DFT results

Formula  Symmetry  Method  Result
Ba3YScS6  R-3c  r2SCAN+rVV10  nearest-neighbour bond length d(Sc–S) 2.59 Å; nearest-neighbour bond length d(Y–S) 2.76 Å; nearest-neighbour bond length d(Ba–S) 3.15 Å
Au8In2Al  Immm  r2SCAN  nearest-neighbour bond length d(Au–Al) 2.54 Å; nearest-neighbour bond length d(Au–In) 2.81 Å; Au–Au nearest-neighbor distance 2.89 Å
CdI2-type VI2  P-3m1  r2SCAN+U+rVV10  nearest-neighbour bond length d(V–I) 2.86 Å
La3In2  P4/mbm  r2SCAN  In–In nearest-neighbor distance 2.91 Å; nearest-neighbour bond length d(La–In) 3.36 Å